r2SCAN predicts that MnCoRhSb (F-43m) has a shear elastic modulus of 70.7 GPa, an E of 187 GPa, a lateral contraction ratio ν of 0.32, a density of 9.58 g/cm^3, a hydrostatic bulk modulus of 173 GPa and a universal anisotropy index A^U of 0.60. r2SCAN predicts that the (301) face of In4Au2Pr (Pnma, No. 62) has an electron work function of 3.91 eV.